Simulation summary

## CsMnHP3O10 [C2, monoclinic]
r²SCAN+U results
hole mass (along a): 3.4 m_e
hole mass (along b): 3.4 m_e

## CuGaF4 [P21/c, monoclinic]
r²SCAN+D4 results
bulk modulus: 30 GPa